antiperovskite Co3SnC
functional: GGA-PBE
volume of the conventional unit cell (Z = 1): 56.66 Å³

Na5Li4Ta3S12 in P2/c, No. 13
functional: HSE
cell volume V: 921.6 Å³
number of atoms in the cell: 48
volume per atom: 19.20 Å³

YSnN2 in R-3m, No. 166
functional: r²SCAN
unit cell volume (hexagonal axes): 175.0 Å³
number of formula units Z: 3

DyAgSe2 in I41md, No. 109
functional: r²SCAN
cell volume V (Z = 4): 393.8 Å³

Ti3NiAl2C in Fd-3m, No. 227
functional: r²SCAN
volume of the conventional unit cell (Z = 16): 1485 Å³

C15 CaNi2 in Fd-3m, No. 227
functional: r²SCAN
cell volume (Z = 8): 361.0 Å³

Ta6AuC4Sb in Pmmn
functional: r²SCAN
unit cell volume (24 atoms): 329.8 Å³

LiBaP in P4/nmm, No. 129
functional: SevenNet-l3i5 (machine-learned potential)
volume of the unit cell (Z = 2): 149.5 Å³

hexagonal lanthanum oxysulfide in P-3m1, No. 164
functional: LDA
cell volume (5 atoms): 93.90 Å³

Sr2BeN2 in I4/mmm, No. 139
functional: r²SCAN
unit cell volume: 172.3 Å³
number of formula units Z: 2
volume per atom: 17.23 Å³

germanium-I
functional: r2SCAN+rVV10
unit cell volume (8 atoms): 182.1 Å³

AlYO3 in P3m1, No. 156
functional: MACE-MPA-0 (machine-learned potential)
remark: doubtful: it relaxed to a cell whose proportions differ from the given one's by over 8%
volume of the unit cell: 65.43 Å³
number of formula units Z: 1

MoPt2 in Immm, No. 71
functional: EAM (force field)
conventional cell volume: 92.40 Å³
number of formula units Z: 2
volume per atom: 15.40 Å³

Sn4GeS5 in R-3m, No. 166
functional: r²SCAN
volume of the conventional unit cell (hexagonal axes): 704.8 Å³
number of formula units Z: 3
volume per atom: 23.49 Å³

Na6CdO4 in P63mc, No. 186
functional: r²SCAN
cell volume: 312.4 Å³
number of atoms in the cell: 22
volume per atom: 14.20 Å³

SrCrO4 (strontium chromate) in P21/c, No. 14
functional: GGA-PBEsol
cell volume (24 atoms): 339.4 Å³

C21H14F2OS in P21
functional: r2SCAN+rVV10
cell volume V (78 atoms): 770.6 Å³

Nb2MoW3 in P3m1, No. 156
functional: PET-MAD-S 1.6 (machine-learned potential)
unit cell volume (6 atoms): 99.41 Å³
volume per atom: 16.57 Å³

La2Sn3Bi3 in Pmmm, No. 47
functional: r2SCAN+rVV10
conventional cell volume (8 atoms): 233.3 Å³

PdCu6Al7 in P2/m
functional: r2SCAN+rVV10
unit cell volume: 181.8 Å³
number of formula units Z: 1
volume per atom: 12.99 Å³

CaPdAgPb2 in I-4m2, No. 119
functional: rMS-RPBEl
unit cell volume (Z = 2): 261.7 Å³

CdZn6S7 in R3m
functional: r²SCAN
volume of the conventional unit cell (hexagonal axes, 42 atoms): 853.8 Å³

ZrN (zirconium nitride) in P63/mmc, No. 194
functional: PET-OMAD-S (machine-learned potential)
unit cell volume (Z = 2): 46.93 Å³

Cu5(BO3)Se in R32, No. 155
functional: r2SCAN+rVV10
cell volume (hexagonal axes, Z = 3): 367.8 Å³

CaNb2O6 (calcium metaniobate) in C2/m, No. 12
functional: MACE-MPA-0 (machine-learned potential)
unit cell volume (Z = 2): 258.9 Å³

rock salt tin telluride in Fm-3m, No. 225
functional: SevenNet-l3i5 (machine-learned potential)
unit cell volume (8 atoms): 263.7 Å³

PtPd2Sn in P4/mmm, No. 123
functional: r²SCAN
volume of the unit cell: 64.66 Å³
number of formula units Z: 1
volume per atom: 16.16 Å³

Cu2Al3 in P-3m1
functional: EAM (force field)
unit cell volume (5 atoms): 68.66 Å³
volume per atom: 13.73 Å³

W2OsN in P63/mmc, No. 194
functional: r²SCAN
unit cell volume: 100.5 Å³
number of atoms in the cell: 8

Rb2CdNiF6 in Fm-3m
functional: HSE
remark: not the ground state
volume of the unit cell (40 atoms): 619.5 Å³

rock salt lithium chloride
functional: LDA
volume of the unit cell (Z = 4): 123.7 Å³

YInGa4Al2N8 in Pm, No. 6
functional: GGA-PBEsol
cell volume: 197.7 Å³
number of atoms in the cell: 16